DFT results

Calculations on AgAlTe2 [I-42d] (using the r2SCAN-rVV10 relaxed structure) with r2SCAN+rVV10 with independent particles and HSE06's gap, where absorption reaches 1 per μm yield a theoretical optical energy gap of 2.30 eV. Experimentally, it has a band gap of 2.27 eV (chalcopyrite, 300 K).